First-principles data

W2Mn3Si [P6_3/mmc] was studied in r2SCAN+DMFT at 600 K with a fixed double counting, paramagnetic, where its paramagnet's gap by DMFT equals 0.0 eV, its largest instantaneous local moment along one axis by DMFT equals 2.09 μB and its paramagnet's largest lasting local moment along one axis by DMFT equals 0.88 μB.
Within r2SCAN, the 193Ir Mössbauer spectrum of La2Y3Ir2 [C2/m] is found to have an isomer shift against Ir metal (Ir) of 2.74 mm/s.
Within r2SCAN, Cu4Cd2HfSnS8 [Amm2] (+1.6% uniaxial strain along [100]) is found to have a calculated smallest direct gap of 0.670 eV.
GdNi3Al9 [R32] was studied in r2SCAN, where its bulk modulus equals 113 GPa.
ordered Si0.5Ge0.5 [P-3m1] (+1.5% biaxial strain in (0001), no Poisson relaxation) was studied in PET-OMat-S (machine-learned potential), where its energy relative to the unstrained cell equals 5.652 meV/atom and its mean in-plane stress, positive in tension equals 2.656 GPa.
Within r2SCAN with HSE06 band edges, the point defect S_i in normal spinel MgIn2S4 (in the growth limit that most favours this defect) (remark: further charges may be stable) is found to have a formation energy with Fermi level at valence band top (charge +4) of -1.00 eV, a formation energy with Fermi level at valence band top (charge +3) of -0.31 eV, a formation energy with Fermi level at valence band top (charge +2) of -0.05 eV, a formation energy with Fermi level at valence band top (charge +1) of 0.50 eV, a formation energy with Fermi level at valence band top (charge 0) of 1.50 eV and a formation energy with Fermi level at valence band top (charge -1) of 4.68 eV.
The point defect Cd_Cu (site 1 of 3) in La2AuCu4Sn3 [C222] (1 out of 12) was studied in r2SCAN, where its lattice constant a equals 6.332 Å, its lattice constant b equals 6.385 Å, its lattice constant c equals 10.53 Å, its mean distance from the doped site to its 4 nearest neighbours equals 2.788 Å and its change in volume per atom equals 1.742 %.
Within r2SCAN+SOC, valence-band holes in BaZr(AsO4)2 [C2/m] is found to have a highest power factor over relaxation time (300 K) of 13 ×10¹⁰ W/(m K² s), a highest power factor over relaxation time (600 K) of 23 ×10¹⁰ W/(m K² s) and a highest power factor over relaxation time (900 K) of 27 ×10¹⁰ W/(m K² s).
Electrons in Na4B2O5 [C2/c] was studied in HSE06+SOC, where its Seebeck coefficient at 900 K (doping 1e+18 per cm³) equals -555 μV/K, its Seebeck coefficient at 900 K (doping 1e+19 per cm³) equals -358 μV/K and its Seebeck coefficient at 900 K (doping 1e+20 per cm³) equals -172 μV/K.
Mg4VRh5 [P4/mmm] was studied in r2SCAN, where its field gradient Vzz (V) equals 0.88 ×10²¹ V/m², its field gradient's asymmetry (V) equals 0.00, its quadrupole coupling size (V) equals 1.11 MHz and its highest NQR line (V) equals 0.237 MHz.
Within r2SCAN+rVV10, Sr2HfS4 [P2_1/m] is found to have a field gradient Vzz (Hf) of 13.8 ×10²¹ V/m², a field gradient's asymmetry (Hf) of 0.46, a quadrupole coupling size (Hf) of 1129 MHz and a highest NQR line (Hf) of 236 MHz.
Within rVV10, C6H4BrNO [P21] (remark: without LO-TO splitting) is found to have a highest zone-center phonon frequency of 3147 cm-1.
Within DD-RSH-CAM, the point defect Sn_In in Cu2InAlTe4 [I-4] is found to have a transition level above valence band (+1/0) of 1.01 eV, a transition level below conduction band (+1/0) of 0.90 eV, a transition level above valence band (0/-1) of 1.37 eV and a transition level below conduction band (0/-1) of 0.54 eV.
Rb2Cu2US4 [C2/m] was studied in r2SCAN, where its mean Bader basin volume (Rb) equals 27.1 Å³, its mean Bader basin volume (Cu) equals 13.2 Å³, its mean Bader basin volume (U) equals 19.4 Å³ and its mean Bader basin volume (S) equals 28.2 Å³.
ZnNiSi2O6 [C2/c] was studied in r2SCANh, where its calculated least direct gap equals 4.84 eV, its density equals 4.30 g/cm³ and its energy above competing phases equals 14 meV/atom.
Within r2SCAN, LaRuIr2Ga4 [R-3m] is found to have a permittivity at 633 nm (ε1) of 0.95 and a permittivity at 633 nm (ε2) of 15.
Within PBEsol, Nb2AsP [R3m] is found to have a formation energy of -0.72 eV/atom.
Within r2SCAN shifted to the HSE06 gap, Rb5Li6B11O22 [C2] is found to have a refractive index at 589 nm (along b) of 1.54, a refractive index at 589 nm (at 31° from c) of 1.55 and a refractive index at 589 nm (at 48° from a) of 1.57.
a-HfO2 with a largely disordered La3W overlayer was studied in r2SCAN with HSE06 band edges (remark: a learned potential made the glass; doubtful), where its hole barrier equals 4.581 eV.
fluorite thorium dioxide (110) with a monoclinic gallium(III) selenide (010) overlayer was studied in r2SCAN+rVV10, where its work of separation equals 1.38 J/m², its shortest distance across equals 1.89 Å and its interface dipole equals 2.88 eV.
Y5AsP3 [Cm] was studied in r2SCAN, where its volume equals 25.3 Å³/atom.
Within r2SCAN+rVV10, K2AgSb [Cmcm] is found to have a field gradient Vzz (Sb) of -9.28 ×10²¹ V/m², a field gradient's asymmetry (Sb) of 0.77, a quadrupole coupling size (Sb) of 122 MHz and a highest NQR line (Sb) of 33.5 MHz.
Within HSE06, NaAgF6 [R-3] (+2% uniaxial deformation along [1-100], cell otherwise fixed) is found to have a calculated band gap of 3.62 eV.
Within SevenNet-0 (machine-learned potential), Sc3Se2S [Immm] (-1% uniaxial strain along [001]) is found to have a lowest optical phonon at the zone centre (negative if imaginary) of 76.94 cm⁻¹.
Sr2YGaCr2O7 [Ima2] was studied in r2SCAN+U, where its nearest neighbours (Ga–O) equals 1.83 Å, its nearest neighbours (Cr–O) equals 1.96 Å, its nearest neighbours (Y–O) equals 2.30 Å and its nearest neighbours (Sr–O) equals 2.46 Å.
Within r2SCAN, a nearest-neighbor Ca_Hf–Nb_Hf pair in monoclinic HfO2 [P2_1/c] (remark: the host may rearrange around Ca_Hf–Nb_Hf(+1); the host may rearrange around Ca_Hf(0)) is found to have a binding energy (positive if they attract) (Ca_Hf(0) + Nb_Hf(+1) → Ca_Hf–Nb_Hf(+1)) of 0.13 eV.
Within r2SCAN with HSE06 band edges, the point defect Cr_Sn in rutile SnO2 [P4_2/mnm] is found to have a zero phonon line (electron capture at charge +1) of 1.68 eV, a relaxation energy (electron capture at charge +1) of 0.69 eV, a mean phonon energy (electron capture at charge +1) of 79 meV, a lower bound on the Huang Rhys factor (electron capture at charge +1) of 8.7, a classical barrier to nonradiative capture (electron capture at charge +1) of 0.36 eV and an emission peak if radiative (electron capture at charge +1) of 0.99 eV.
Within r2SCAN+rVV10 with HSE06 band edges, trigonal praseodymium oxyselenide (0001) on an orthorhombic Sr2PdO3 (001) substrate (remark: 4f levels left out) is found to have a valence offset (film less substrate) of 0.874 eV and a conduction offset (film less substrate) of 1.85 eV.
WNi4Ir [F-43m] was studied in r2SCAN, where its field gradient Vzz (W) equals 0.00 ×10²¹ V/m², its field gradient Vzz (Ni) equals -0.81 ×10²¹ V/m², its field gradient's asymmetry (Ni) equals 0.00, its quadrupole coupling size (Ni) equals 3.19 MHz, its highest NQR line (Ni) equals 1.60 MHz and its field gradient Vzz (Ir) equals 0.00 ×10²¹ V/m².
La2AgGa [P4/mmm] was studied in r2SCAN, where its bulk modulus equals 54 GPa.
Within evGW@r2SCAN, KLiCd3O4 [Cm] (at the lattice parameters of KLiZn3O4) is found to have a calculated smallest direct gap of 2.501 eV.
Within r2SCAN+rVV10, Ba2FeAs2 [Ibam] is found to have a mean Bader basin volume (Ba) of 29.5 Å³, a mean Bader basin volume (Fe) of 14.0 Å³ and a mean Bader basin volume (As) of 37.6 Å³.